## ThHfN2 in R-3m, neutral vacancy on the N sublattice, N-rich chemical potentials
DFT-r2SCAN results
defect formation energy: 4.1 eV

## Sr2CaPd2Pt7 in R-3m
DFT-r2SCAN results
mean interband ε2 from 800 to 2500 nm: 44

## Ac2MnSnO6 in C2/m
r2SCAN+U results
electrons per atom (filled shells, Mn 3d): 5.2
band centre from the valence band top (filled shells, Mn 3d): -2.61 eV
electrons per atom (filled shells, Ac 6d): 1.1
band centre from the valence band top (filled shells, Ac 6d): -4.06 eV
electrons per atom (filled shells, Ac 5f): 0.4
band centre from the valence band top (filled shells, Ac 5f): -3.75 eV

## LiNdGe in P-62m
DFT-r2SCAN results
states at the Fermi level: 0.025 per eV per atom